Computed values

compound & theory & valence band offset (film relative to the substrate) [eV] & conduction band offset (film relative to the substrate) [eV] \\
\hline
P6$_3$/mmc LiNbO$_2$ (0001) on top of P4/mbm KAlF$_4$ (102) & r2SCAN+rVV10 with HSE06 band edges & 8.06 & 0.719 \\